First-principles data

ordered Si0.5Sn0.5 (Pm-3m, #221)
functional: LDA
cell volume V: 40.61 Å³
number of atoms in the cell: 2
volume per atom: 20.30 Å³

RbAgS (P-6m2)
functional: r²SCAN
conventional cell volume (Z = 1): 81.33 Å³

L10 NiFe (P4/mmm, #123)
functional: LDA
conventional cell volume (Z = 1): 20.97 Å³

Hg3TeS2 (Imm2, #44)
functional: r2SCAN+rVV10
conventional cell volume: 340.7 Å³
number of atoms in the cell: 12

Cu4Zn3Al (I4/mmm, #139)
functional: r²SCAN
unit cell volume (16 atoms): 200.5 Å³

Ba2SrI6 (P-62m)
functional: PET-OMat-S (machine-learned potential)
conventional cell volume (9 atoms): 375.1 Å³
volume per atom: 41.68 Å³

MgAl2Te4 (P3m1)
functional: vdW-DF3-opt2
unit-cell volume (7 atoms): 216.3 Å³

Er2SbSe (R-3m, #166)
functional: PET-OMat-S (machine-learned potential)
cell volume V (hexagonal axes): 314.1 Å³
number of formula units Z: 3

PdCo2InSb (P3m1, #156)
functional: HSE
unit cell volume: 80.40 Å³
number of atoms in the cell: 5
volume per atom: 16.08 Å³

Cs2AlH5 (P4/mmm, #123)
functional: r²SCAN
unit cell volume: 159.2 Å³
number of atoms in the cell: 8

In6Ga2Te7S (Amm2)
functional: GGA-PBE
volume of the unit cell: 1004 Å³
number of atoms in the cell: 32

Ni7MoO16 (P-1, #2)
functional: r²SCAN
unit cell volume: 255.1 Å³
number of atoms in the cell: 24